Simulation summary

formula, symmetry, functional, result
"cubic Pd(100) deposited on monoclinic Al2O3(100), coincidence cell 2", -, r2SCAN+rVV10, d_min (film–substrate) 2.39 Å; interfacial dipole 0.905 eV
rhombohedral Ni2CrSnO6, R3, r2SCAN+U, 5p orbital population per Sn atom (occupied states) 0.9; occupied Sn 5p band centre relative to EF -5.21 eV; 2p orbital population per O atom (occupied states) 5.0; occupied O 2p band centre relative to EF -3.67 eV